First-principles data

According to PBEsol+DMFT, NbSnS₂Se₂ (space group P3̄m1) ((0001) plane strained biaxially by +1%) has a Sommerfeld coefficient of 7.368 mJ/(mol K²).